Simulation summary

Formula, Symmetry, Theory, Cell volume (9 atoms) [Å³]
InNiY, "P-62m, no. 189", r2SCAN meta-GGA, 180.3